Calculated properties

ThCr2Si2-type GdIr$_{2}$Si$_{2}$; r2SCAN meta-GGA (remark: not the ground state); conventional cell volume (Z = 2): 165.6 Å³
monoclinic BaSe$_{2}$O$_{5}$ (barium diselenite) [C2/c, no. 15]; r2SCAN+D3(BJ); conventional cell volume (Z = 4): 524.5 Å³; volume per atom: 16.39 Å³
3R-MoSSe [R3m, no. 160]; DFT-LDA; conventional cell volume (hexagonal axes, Z = 3): 162.4 Å³; volume per atom: 18.05 Å³
TiS2 [P-3m1]; DFT-LDA; conventional cell volume: 51.79 Å³; number of formula units Z: 1
tetragonal Co$_{2}$NbGe$_{2}$ (cobalt niobium germanide) [P4/mbm, no. 127]; SevenNet-l3i5 (machine-learned potential); conventional cell volume (Z = 2): 133.1 Å³; volume per atom: 13.31 Å³
AgHS [Aem2]; rVV10; conventional cell volume (12 atoms): 225.4 Å³; volume per atom: 18.79 Å³
cubic Ti$_{6}$GeSb [Pm$\bar{3}$, no. 200]; r2SCAN meta-GGA; conventional cell volume: 136.4 Å³; number of formula units Z: 1
rhombohedral GaAl$_{4}$AsSb$_{4}$ [R3m, no. 160]; DFT (PBEsol); conventional cell volume (hexagonal axes, 30 atoms): 836.8 Å³; volume per atom: 27.89 Å³